Calculated properties

When Zr2S (P63/mmc) is calculated with PET-OMAD-S (machine-learned potential), the entropy at 298.15 K is 88.77 J/(mol K).
When SrY7 (Fm-3m) is calculated with DFT-r2SCAN, the energy above hull is 155 meV/atom, the cohesive energy is 3.68 eV/atom, the states at Fermi level is 0.87 per eV per atom, the unenhanced Sommerfeld coefficient is 16.32 mJ/(mol K²) and the density is 4.12 g/cm³.
When PdZr2 (I4/mcm) is calculated with PBEsol+DMFT, the electronic heat capacity coefficient γ is 9.159 mJ/(mol K²).
When MoNbS6W (P3m1) is calculated with PBEsol+DMFT, the electronic heat capacity coefficient γ is 6.678 mJ/(mol K²).
When MgPt2RhY3Zn2 (Amm2) is calculated with DFT-r2SCAN, the energy above hull is 8 meV/atom, the cohesive energy is 4.69 eV/atom, the states at Fermi level is 0.51 per eV per atom, the unenhanced Sommerfeld coefficient is 10.71 mJ/(mol K²), the density is 8.51 g/cm³ and the formation energy with spin-orbit coupling is -0.915 eV/atom.
We ran DFT-r2SCAN on GeNi2Pt (I4/mcm) and found that its energy above hull is 9 meV/atom, its cohesive energy is 5.00 eV/atom, its states at Fermi level is 0.36 per eV per atom, its unenhanced Sommerfeld coefficient is 3.36 mJ/(mol K²), its density is 12.73 g/cm³ and its formation energy with spin-orbit coupling is -0.272 eV/atom.
When Au3Sn2Yb2 (R-3m) is calculated with DFT-r2SCAN, the energy above hull is 0.0 meV/atom, the cohesive energy is 3.72 eV/atom, the states at Fermi level is 0.60 per eV per atom, the unenhanced Sommerfeld coefficient is 9.94 mJ/(mol K²), the density is 12.48 g/cm³ and the formation energy with spin-orbit coupling is -0.756 eV/atom.
When Co3La6Mg (Cmc21) is calculated with DFT-r2SCAN, the energy above hull is 120 meV/atom, the cohesive energy is 3.90 eV/atom, the states at Fermi level is 0.78 per eV per atom, the unenhanced Sommerfeld coefficient is 18.3 mJ/(mol K²) and the density is 6.26 g/cm³.
When Ga3RhSr2 (P63/mmc) is calculated with DFT-r2SCAN, the energy above hull is 79 meV/atom, the cohesive energy is 3.50 eV/atom, the states at Fermi level is 0.45 per eV per atom, the unenhanced Sommerfeld coefficient is 6.36 mJ/(mol K²) and the density is 6.31 g/cm³.
When Ba2Ga3Rh2 (C2/m) is calculated with DFT-r2SCAN, the energy above hull is 64 meV/atom, the cohesive energy is 3.96 eV/atom, the states at Fermi level is 0.47 per eV per atom, the unenhanced Sommerfeld coefficient is 7.70 mJ/(mol K²) and the density is 7.11 g/cm³.
When Cr5Se6Te2 (C2/m) is calculated with DFT-r2SCAN, the energy above hull is 40 meV/atom, the cohesive energy is 3.55 eV/atom, the states at Fermi level is 0.32 per eV per atom, the unenhanced Sommerfeld coefficient is 9.8 mJ/(mol K²), the density is 5.88 g/cm³ and the formation energy with spin-orbit coupling is -0.691 eV/atom.
As measured, Ge8V11 (Pnma) has a density of 6.89 g/cm³ (orthorhombic). We ran DFT-r2SCAN on Ge8V11 (Pnma) and found that its energy above hull is 0.0 meV/atom, its cohesive energy is 4.73 eV/atom, its states at Fermi level is 0.54 per eV per atom, its unenhanced Sommerfeld coefficient is 24.1 mJ/(mol K²) and its density is 7.06 g/cm³.